* TiIr2In in I4/mmm, neutral N at an interstitial site, 32-atom cell, μi = μi(pure element): SevenNet-l3i5 (machine-learned potential) ΔEf 0.83 eV
* tantalum oxynitride in C2/m, O 1s XPS peak, reference: IrO2, in space group 136: r2SCAN binding energy relative to the valence band maximum 528.68 eV, core-level shift (CLS) -1.32 eV, initial-state CLS -2.52 eV, final-state contribution to the core-level shift 1.20 eV
* Rh7In3 in C2/m: r2SCAN plasma energy 3.31 eV, rms band velocity at the Fermi level 2.57 ×10⁵ m/s, product of resistivity and mean free path 12.8 ×10⁻¹⁶ Ω m², lowest plasma frequency ωp 2.70 eV, maximum plasma frequency 3.79 eV, ρλ product along the best axis 10.8 ×10⁻¹⁶ Ω m²
* D03 LaMg3(100)/hexagonal Mg(10-10): r²SCAN+rVV10 interface separation energy 1.55 J m-2, shortest distance across the interface 2.88 Å, junction contact potential -0.45 eV
* La3Sb2Te in P-3m1: r²SCAN+rVV10 elastic tensor component C11 100 GPa, elastic tensor component C12 30.2 GPa, elastic tensor component C13 45.0 GPa, elastic tensor component C33 83.0 GPa, elastic tensor component C44 49.6 GPa, elastic tensor component C14 21.4 GPa
* Y2Zn3Al in Cm: PBEsol D(E) averaged from about 0.2 eV below to about 0.2 eV above EF 0.559 states/eV per atom, GH 48.43 GPa, Hill Young's modulus EH 119.8 GPa, isotropically averaged Drude plasma energy 3.444 eV, direction-averaged resistivity scaling figure of merit (ρ0λ) 18.23 10⁻¹⁶ Ω m², ν_VRH 0.237
* Ta3Ga2 in P4/mbm: PBEsol with spin–orbit coupling resistivity ρ at 300 K 19.0 μΩ cm
* LaW2Si2C in P4/mmm, Al-for-Si substitution, substituted fraction x = 1/8: r2SCAN substitution energy 0.51 eV
* TiSn2O4 in P42/mbc, for T = 300 K: r2SCAN median MFP of heat-carrying phonons 25 nm, v_median of heat-carrying phonons 2.4 km s⁻¹, κ-weighted median phonon relaxation time 9.3 ps
* CaCd2As2 in P-3m1: HSE06 with spin–orbit coupling intrinsic thermopower at 600 K with a scattering rate proportional to the density of states -731 uV/K, intrinsic thermopower at 900 K with a scattering rate proportional to the density of states -486 uV/K
* Y5InN6 in P2/m, +2.4% biaxial strain parallel to (010): PBEsol lowest Γ-point phonon frequency excluding acoustic modes (imaginary reported as negative) 59.68 cm^-1
* TlV2Cl8 in C2/m: r²SCAN+U+rVV10 Vzz(Tl) -8.79 ×10²¹ V/m², quadrupole asymmetry parameter for thallium 0.43, Vzz(V) 2.52 ×10²¹ V/m², quadrupole asymmetry parameter for vanadium 0.06, V quadrupolar coupling magnitude 3.17 MHz, highest-frequency V NQR line 0.680 MHz
* CaLa8Ir4 in C2/m: r2SCAN density of states at the Fermi level with spin-orbit coupling 0.80 per eV per atom, cohesive energy with SOC 5.10 eV atom⁻¹
* Mn2Co2NiPtGa2 in P-4m2: r2SCAN magnetization 1.18 T, P(EF) 55 %
* amorphous Ga0.5La0.5O1.09N0.27 on 4H-SiC: r2SCAN (remark: a learned potential made the glass) mass density of the insulator 5.726 g/cm3, electronic contribution to the insulator's dielectric constant 4.220
* Ag7Zn2Al2 in Imm2: r2SCAN reflectance at 450 nm 63 %, reflectance at 550 nm 66 %, reflectance at 633 nm 74 %, reflectance at 650 nm 76 %